crystal  space group  theory  result
Nb2CS2  R-3m  r²SCAN+rVV10  net magnetic moment μ 0.00 Bohr magnetons per atom
TlC₃F  P-3m1  r²SCAN+rVV10  volumetric mass density 5.43 g/cm3; decomposition energy (negative if stable) 41 meV/atom; atomisation energy per atom 5.99 eV atom⁻¹; DOS(E_F) 0.00 per eV per atom
GaCuCo  P2/m  r²SCAN  largest local moment 1.06 μ_B; saturation magnetisation μ_0M_s 0.00 T; unsigned degree of spin polarisation at E_F 0.0 %
NbScGe₄  F222  PET-OMAD-S (machine-learned potential)  lowest zone-center optical phonon frequency (negative if imaginary) 92.20 cm^-1